Th3SbAs3 (space group R3c) was studied in r²SCAN+rVV10, where its cell volume (hexagonal axes, Z = 6) equals 1100 Å³ and its volume per atom equals 26.19 Å³.
Within GGA-PBE, Hf2ZrTi2N5 (space group Cm) is found to have a cell volume of 220.9 Å³ and a number of atoms in the cell of 20.